DFT results

vanadium germanide (VGe₂) in I4/mmm, tetragonal by LDA → unit cell volume 83.43 Å³, number of atoms in the cell 6
intermetallic TaRhNiCu in I-4m2, tetragonal by r²SCAN → cell volume V 106.0 Å³, number of formula units Z 2
lanthanum platinum antimonide (LaPtSb) in I4₁md, tetragonal by r²SCAN → unit cell volume 311.1 Å³, number of atoms in the cell 12
intermetallic TaWRu₄Pt₂ in I4/mmm, tetragonal by HSE → unit cell volume (Z = 2) 229.6 Å³, volume per atom 14.35 Å³
Pb6BiCuTi16O40 in P1 by r2SCANh → volume of the unit cell 867.8 Å³, number of formula units Z 1, volume per atom 13.56 Å³
sodium copper oxide (NaCuO₂) in C2/m, monoclinic by LDA+U (remark: doubtful: it relaxed to a cell whose proportions differ from the given one's by over 8%) → conventional cell volume 83.92 Å³, number of formula units Z 2, volume per atom 10.49 Å³
ZrSi₃O₈ in Cmmm, orthorhombic by r2SCAN+rVV10 → cell volume 215.1 Å³, number of atoms in the cell 24, volume per atom 8.963 Å³
silver indium gallium sulfide (Ag₂InGaS₄) in I-42m, tetragonal by HSE → cell volume (16 atoms) 370.3 Å³, volume per atom 23.14 Å³
silver tantalum sulfide (AgTaS₃) in Cmcm, orthorhombic by rev-vdW-DF2 → conventional cell volume 369.6 Å³, number of atoms in the cell 20
Y₂S₂Se in R-3m, rhombohedral by PET-OMAD-S+D3(BJ) (machine-learned potential) → unit-cell volume (hexagonal axes) 363.7 Å³, number of atoms in the cell 15, volume per atom 24.25 Å³
Sm3Bi7 in Immm by r2SCAN+rVV10 → volume of the unit cell (40 atoms) 1241 Å³
In₃BP₄ in P-4m2, tetragonal by MS0 → cell volume V 174.4 Å³, number of formula units Z 1
tantalum titanium silicide (TaTi₂Si₆) in C222, orthorhombic by GGA-PBEsol → unit cell volume 251.7 Å³, number of atoms in the cell 18
LuSbO₄ in I4₁/amd, tetragonal by GGA-PBEsol → unit cell volume (24 atoms) 338.9 Å³
intermetallic SrAu₂Zn₃ in P6/mmm, hexagonal by GGA-PBEsol → cell volume 113.7 Å³, number of formula units Z 1, volume per atom 18.95 Å³
intermetallic Co₃Ag₃Sn₂ in R-3m, rhombohedral by GGA-PBEsol → conventional cell volume (hexagonal axes, 24 atoms) 367.7 Å³, volume per atom 15.32 Å³
Li₂PbGeS₃Se in Cm, monoclinic by HSE → volume of the unit cell 348.1 Å³, number of formula units Z 2, volume per atom 21.75 Å³
ZrTiPt2Si2 in P-4m2 by r2SCAN+D3(BJ) → volume of the conventional unit cell 106.1 Å³, number of atoms in the cell 6
CuBTeS in Cc, monoclinic by r²SCAN → conventional cell volume (16 atoms) 281.3 Å³
HAlO₂ in Pmn2₁, orthorhombic by GGA-PBE → unit cell volume 58.04 Å³, number of atoms in the cell 8, volume per atom 7.255 Å³
Ru4NiPt3Al8 in I4/mmm by r²SCAN → unit cell volume 426.6 Å³, number of atoms in the cell 32
HgCdAsBr in Pmc2₁, orthorhombic by r2SCAN+rVV10 → cell volume (8 atoms) 244.5 Å³, volume per atom 30.56 Å³
HfZrTiS₄Se₂ in Cm, monoclinic by r2SCAN+D3(BJ) → unit cell volume (18 atoms) 401.8 Å³
Ba₃Sb₄O₁₃ in R3m, rhombohedral by r²SCAN → cell volume V (hexagonal axes) 902.4 Å³, number of atoms in the cell 60
Yb3S2F4 in I4/mmm by r²SCAN → volume of the conventional unit cell (Z = 2) 276.3 Å³
copper magnesium manganese oxide (Cu₃MgMn₄O₁₂) in Im-3, cubic by GGA-PBE → cell volume (40 atoms) 373.6 Å³
zirconium tin sulfide (ZrSn₃S₈) in R-3m, rhombohedral by GAM → volume of the conventional unit cell (hexagonal axes, Z = 3) 891.8 Å³
barium zinc beryllium oxide (Ba₈Zn₁₅BeO₂₄) in Fmm2, orthorhombic by r2SCANh → cell volume (192 atoms) 2506 Å³, volume per atom 13.05 Å³
V4SiSnC2 in P-6m2 by HSE → unit cell volume 95.80 Å³, number of formula units Z 1
chalcopyrite-type CuPN₂ by LDA → unit cell volume 148.3 Å³, number of formula units Z 4, volume per atom 9.268 Å³
ZrNb3C4 in R-3m by vdW-DF → unit cell volume (hexagonal axes, Z = 3) 288.6 Å³, volume per atom 12.02 Å³
Rb₆OSeF₂ in R-3, rhombohedral by r²SCAN → unit cell volume (hexagonal axes) 1039 Å³, number of formula units Z 3, volume per atom 34.62 Å³